First-principles data

InAlO3 (R32) by G0W0 from r²SCAN (with r²SCAN's spin-orbit coupling added) → calculated G0W0+SOC direct band gap 5.29 eV, calculated difference between the direct and fundamental band gaps (G0W0+SOC) 0.31 eV
Zn2BeO3 (Cmc21) by G0W0 from r²SCAN (with r²SCAN's spin-orbit coupling added) → calculated G0W0+SOC direct band gap 4.68 eV, calculated difference between the direct and fundamental band gaps (G0W0+SOC) 0.00 eV